ZrNi9Sn2 in P4/mmm, tetragonal; r²SCAN; N(E_F) including spin-orbit coupling 0.32 per eV per atom
VMoRhPt in Pmmm; r²SCAN; N(E_F) including spin-orbit coupling 0.53 per eV per atom
Fe5Ni2Pt in I4/mmm, tetragonal; r²SCAN; N(E_F) including spin-orbit coupling 0.59 per eV per atom; binding energy per atom relative to free atoms (SOC included) 4.79 eV/atom
Y4Ni4Bi3Sb5 in P-4m2, tetragonal; r²SCAN; N(E_F) including spin-orbit coupling 0.48 per eV per atom
CePt5 in P6/mmm, hexagonal; r²SCAN; N(E_F) including spin-orbit coupling 0.93 per eV per atom
Ta3VCr8 in P3m1, trigonal; r²SCAN; N(E_F) including spin-orbit coupling 0.86 per eV per atom; binding energy per atom relative to free atoms (SOC included) 4.47 eV/atom
LaOTeSe2 in P4/nmm, tetragonal; r²SCAN; N(E_F) including spin-orbit coupling 0.15 per eV per atom
U2ReSi3 in P6_3/mmc, hexagonal; r²SCAN; N(E_F) including spin-orbit coupling 1.27 per eV per atom